r2SCAN+rVV10 gives NaCl5 [Cm] a m_h* (∥ b) of 1.2 m_0, a hole effective mass at 7° from [101] of 1.3 m_0 and a hole effective mass at 7° from [10−1] of 13 m_0.
r²SCAN gives RhAuAl2 [P4/mmm] a rhodium electric field gradient (V_zz) of 2.79 ×10²¹ V/m², a quadrupole asymmetry parameter for rhodium of 0.00, an aluminum electric field gradient (V_zz) of 0.30 ×10²¹ V/m², a quadrupole asymmetry parameter for aluminum of 0.00, an Al quadrupolar coupling magnitude of 1.07 MHz and a highest-frequency Al NQR line of 0.320 MHz.
HISS gives a (100)-oriented surface of Fr2HgF2Cl2 [I4/mmm] (9.9 Å film) a computed band-gap energy of 4.67 eV.
rVV10 gives Ni substituting for Cu in Pd2CuAs [Fm-3m] (1 in 8) a D(E) averaged from about 0.4 eV below to about 0.4 eV above E_F of 0.493 states/eV per atom.
GGA-PBEsol predicts that La2Pt2Al [Immm] (on the lattice of La2Ni2Al) has a lowest optical phonon frequency at Γ (imaginary shown as negative) of 80.48 cm^-1.
r²SCAN gives laffittite (AgHgAsS3) a n for E ∥ (θ = 45° from z, φ = 0° from x) of 2.703, a n for E ∥ (θ = 45° from z, φ = 180° from x) of 2.904 and a n (E ∥ b) of 2.963.
r²SCAN gives Sr4PtZr3O12 [P-1] a computed band-gap energy of 2.12 eV.
r2SCAN+rVV10 predicts that Rb2Sc2NpSe6 [C2/m] has a computed band-gap energy of 1.42 eV.